Calculated properties

At the DFT (r2SCAN) level, CdLa3LiO6 in R-3c shows a volume of the conventional unit cell (hexagonal axes) of 896.3 Å³ and a number of formula units Z of 6. At the PET-OMAD-S (machine-learned potential) level, Zr4Se7S in R3m shows a cell volume (hexagonal axes) of 883.0 Å³ and a number of formula units Z of 3.